Cu₂ZnCdV₂O₈ (space group No. 12) was studied in DFT (LDA), where its unit cell volume equals 314.7 Å³ and its number of formula units Z equals 2. ScZnGa5 (space group P4/mmm) was studied in DFT (LDA), where its unit-cell volume equals 117.4 Å³ and its number of atoms in the cell equals 7. Within r²SCAN+U, Gd₇Ti₈O₂₆ (space group No. 1) is found to have a conventional cell volume of 534.6 Å³ and a number of atoms in the cell of 41. PaNi₂OsBe₂ (space group No. 65) was studied in DFT (LDA), where its unit cell volume equals 146.6 Å³ and its number of atoms in the cell equals 12.